Calculated properties

Within r2SCAN+rVV10, averaged at 300 K, vacancy-ordered double perovskite Rb2HfCl6 (space group Fm-3m) is found to have an avg. mh* of 1.99 m_e.
MoFe4Si3 (space group Im-3m) was studied in GGA-PBE, where its largest site-resolved magnetic moment equals 0.76 μ_B, its μ_0M_s equals 0.00 T, its absolute value of the spin polarization at EF equals 0.0 % and its min(E_non-FM) − EFM equals -11 meV per magnetic atom.
Ca2MnNi6 (space group Imm2) was studied in r²SCAN, where its volumetric mass density equals 6.40 g/cm³, its cohesion energy equals 4.04 eV atom⁻¹ and its D(EF) equals 0.611 per eV per atom.
Within r2SCAN+rVV10, CrB-type ScSi (space group Cmcm) is found to have a width of the photon-energy interval showing hyperbolic behaviour of 0.41 eV, a CIELAB chroma of 4, a CIELAB lightness of 71, a redness (a*) of 0.00, a CIELAB b* of -4 and a smallest eigenvalue of the plasma frequency tensor of 2.38 eV.
AsPSe3 (space group P3) was studied in r2SCAN+rVV10, where its mean atomic volume equals 24 Å³ per atom.
Within r²SCAN, KYMo2O8 (space group P422) is found to have a volumetric mass density of 4.59 g/cm³, a decomposition energy (negative if stable) of 74 meV atom⁻¹ and a cohesion energy of 5.81 eV atom⁻¹. Measurements on KYMo2O8 (orthorhombic, Pbcn) find a density of 4.1 g/cm³ (directly measured).
Within HSE, TaPtGa (space group F-43m) is found to have a heat of formation of -0.7 eV atom⁻¹.
Within r2SCAN+rVV10, K4BeP2 (space group R-3m) is found to have a magnetic moment per atom of 0.0 Bohr magnetons per atom.
MoSeTe (space group P-6m2) (-3% biaxial strain in the (0001) plane) was studied in rVV10, where its lowest q = 0 optical phonon frequency ν_opt (minus sign if imaginary) equals 23.98 1/cm.
CaCu2 (space group I4/mmm) was studied in PW91, where its DOS near EF (about ±0.2 eV) equals 0.435 states/eV per atom and its avg. Fermi velocity vF equals 5.667 10⁵ m/s.
Sc2ZrO5 (space group P-1) was studied in DFT-LDA, where its volumetric mass density equals 4.83 g/cm³.
K2La2MnO5 (space group R3m) was studied in r²SCAN, where its heat of formation equals -2.6 eV atom⁻¹.
Within GGA-PBEsol, IrCu (space group P-6m2) is found to have a bulk modulus of 266 GPa.
NdGa3 (space group Pm-3m) (-0.8% biaxial strain in the (001) plane) was studied in WC, where its calculated bandgap equals 0.0 eV.
Within HSE, TlAl2SbO6 (space group C2/m) is found to have a calculated Eg^dir of 4.71 eV.
Pd2BeSi (space group Fm-3m) was studied in r²SCAN, where its current spin polarization P (majority minus minority) equals 0.0 %, its ħω_p (minimum over directions) equals 8.16 eV, its highest Drude plasma frequency along any direction equals 8.16 eV, its product of bulk resistivity and electron mean free path equals 7.5 10⁻¹⁶ Ω m², its resistivity times electron mean free path along the axis where the product is smallest equals 7.5 10⁻¹⁶ Ω m² and its ρ0λ along the worst transport axis equals 7.5 10⁻¹⁶ Ω m².